First-principles data

* Ag3SbTe3 in R-3: r2SCAN+rVV10 volume 27.1 Å^3/atom
* BaAu3Ge in I4mm, (112) surface plane: RPBE RPBE ΔE_ads(*H) -0.02 eV, OH adsorption energy (RPBE) -0.18 eV, E_ads(H) − E_ads(OH) (RPBE) 0.16 eV
* U3O8(OH)2 in P-1: r2SCAN shifted to the HSE06 gap direct optical absorption onset E_onset at 1 μm⁻¹ 4.25 eV, calculated absorption onset energy minus bandgap 0.23 eV, direct optical absorption onset E_onset at 10 μm⁻¹ 4.49 eV, optical absorption coefficient for vertical transitions at a wavelength of 589 nm 0.00 per μm, theoretical maximum power conversion efficiency of a 0.5 μm thick solar cell from direct absorption 0.0 %
* Pb2SSe in Pm, neutral S vacancy (site 2 of 3), 24-atom cell, from the pure elements: PBEsol formation enthalpy 2.14 eV
* SrAl2S4 (strontium thioaluminate) in Fddd, (010) surface plane, outermost layer S, subsurface Al, from the bulk band edges: HSE06 surface EA 2.89 eV
* Sr3InRhO6 in R-3c: r2SCAN+rVV10 density ρ 6.33 g cm⁻³, energy relative to competing phases -57 meV atom⁻¹, cohesive energy 5.30 eV per atom
* AsS2 in R-3m: rVV10 E_f -0.06 eV per atom
* MnIr3 in Cmmm: r2SCAN density of states at the Fermi level 0.89 per eV per atom
* NbPd2CoSi4 in Pm: PBEsol calculated E_gap 0.00 eV
* Hf6ON2 in P-31m: r2SCAN E_f -1.52 eV per atom
* TlBa2DyS5 in Cmc21: HSE06 (remark: 4f levels left out) calculated E_gap 1.69 eV
* In2PaI4Cl2 in C2/m: r2SCAN+rVV10 total magnetic moment per atom 0.11 Bohr magnetons per atom